Computed values

Ni9Ge2S2 (I-4m2) / r2SCAN / superconducting temperature at other mu star (0.10): 0.19 K / superconducting temperature at other mu star (0.16): 0.00 K
Ba3Al2Si2 (Immm) / r2SCAN / superconducting temperature at other mu star (0.10): 0.15 K / superconducting temperature at other mu star (0.16): 0.00 K
Y3HfN4 (Cmmm) / r2SCAN / superconducting temperature at other mu star (0.10): 0.41 K / superconducting temperature at other mu star (0.16): 0.00 K
alpha-Ta2C (P-3m1) / PBEsol with spin–orbit coupling / superconducting temperature at other mu star (0.10): 0.00 K / superconducting temperature at other mu star (0.16): 0.00 K
Ta2N (P-31m) / PBEsol with spin–orbit coupling / superconducting temperature at other mu star (0.10): 0.61 K / superconducting temperature at other mu star (0.16): 0.00 K
LaPtAgAl2 (P4/nmm) / PBEsol with spin–orbit coupling / superconducting temperature at other mu star (0.10): 1.4 K / superconducting temperature at other mu star (0.16): 0.46 K
La2IrAu3Ge4 (P4mm) / r2SCAN / superconducting temperature at other mu star (0.10): 0.94 K / superconducting temperature at other mu star (0.16): 0.24 K
Mg4Rh7As6 (Im-3m) / r2SCAN / superconducting temperature at other mu star (0.10): 0.22 K / superconducting temperature at other mu star (0.16): 0.00 K